{"compound": "Co3Fe(PO4)4", "space_group": "Pm", "method": "r2SCAN+U", "total magnetic moment per atom [μB per atom]": 0.04}
{"compound": "orthorhombic CoSn4", "space_group": "Ccce", "method": "r2SCAN", "remark": "the magnetic order is undecided", "total magnetic moment per atom [μB per atom]": 0.00}
{"compound": "trigonal TlSrPuCl6", "space_group": "P-31c", "method": "r2SCAN+U", "total magnetic moment per atom [μB per atom]": 0.56}
{"compound": "monoclinic ordered MgSnAs0.5P1.5", "space_group": "C2", "method": "HSE06+D3", "total magnetic moment per atom [μB per atom]": 0.00}